Simulation summary

LiCaAlN2 [P21/c]
functional: r²SCANh
unit cell volume: 226.4 Å³
number of formula units Z: 4

Gd3 O1 Zn1 [R-3m]
functional: r²SCAN
unit cell volume (hexagonal axes): 325.5 Å³
number of atoms in the cell: 15
volume per atom: 21.70 Å³

Fe1 Ir6 Mo1 [P4/mmm]
functional: r²SCAN
unit cell volume (Z = 1): 113.2 Å³

Ge1 Li3 [Fm-3m]
functional: MACE-MPA-0 (machine-learned potential)
unit cell volume: 241.7 Å³
number of atoms in the cell: 16

Al1 Bi1 F6 [R-3]
functional: r²SCAN
unit cell volume (hexagonal axes, Z = 3): 332.1 Å³

As2 La1 Mg2 [P-3m1]
functional: PET-MAD-S 1.6 (machine-learned potential)
unit cell volume (Z = 1): 121.0 Å³

CuNi3Te8 [P-3m1]
functional: r²SCAN+rVV10
unit cell volume: 272.6 Å³
number of formula units Z: 1

Ag5 Mg1 Sr1 [I-4m2]
functional: revTPSS
unit cell volume: 281.7 Å³
number of formula units Z: 2

Pd1 Sr4 [Cmmm]
functional: r²SCAN+rVV10
unit cell volume: 453.9 Å³
number of atoms in the cell: 10
volume per atom: 45.39 Å³

Co2 Cs5 O7 [Cmce]
functional: r²SCAN+U
unit cell volume: 1326 Å³
number of atoms in the cell: 56

Ge2 O7 Pd1 Sr2 [C2/c]
functional: r²SCAN
unit cell volume (Z = 4): 692.2 Å³

Ga1 Ir4 Mo1 Rh2 [P4/mmm]
functional: r²SCAN
unit cell volume: 113.2 Å³
number of formula units Z: 1

S2 Se4 Sn3 [C2/m]
functional: PBE+D3(BJ)
unit cell volume: 441.7 Å³
number of formula units Z: 2
volume per atom: 24.54 Å³

FrNi2Te3 [P-3m1]
functional: r²SCAN+rVV10
unit cell volume: 373.1 Å³
number of atoms in the cell: 12
volume per atom: 31.09 Å³

indium niobate [P2/c]
functional: r²SCAN
unit cell volume: 145.1 Å³
number of formula units Z: 2
volume per atom: 12.09 Å³

Al1 Ir2 Sc1 [Fm-3m]
functional: PBEsol
unit cell volume: 235.2 Å³
number of formula units Z: 4

NaMgLaAg [F-43m]
functional: OFR2
unit cell volume: 414.2 Å³
number of atoms in the cell: 16
volume per atom: 25.89 Å³

Al1 Ba1 Co1 Zn1 [R3m]
functional: SevenNet-0 (machine-learned potential)
unit cell volume (hexagonal axes, Z = 3): 276.4 Å³

wurtzite AlAs [P63mc]
functional: PBE
unit cell volume (Z = 2): 93.97 Å³

BiTeBr [P3m1]
functional: vdW-DF-cx
unit cell volume: 102.8 Å³
number of atoms in the cell: 3
volume per atom: 34.26 Å³

Ge3Si7 [R3m]
functional: r²SCAN
unit cell volume (hexagonal axes): 625.6 Å³
number of formula units Z: 3

Ge5 N8 Zr1 [R-3m]
functional: SevenNet-l3i5 (machine-learned potential)
unit cell volume (hexagonal axes, Z = 3): 460.4 Å³

As3 Mo12 P1 [Fm-3]
functional: PBEsol
unit cell volume (64 atoms): 933.7 Å³
volume per atom: 14.59 Å³

Au1 Pt1 Se2 [P2/m]
functional: PBEsol
unit cell volume (Z = 2): 174.5 Å³
volume per atom: 21.81 Å³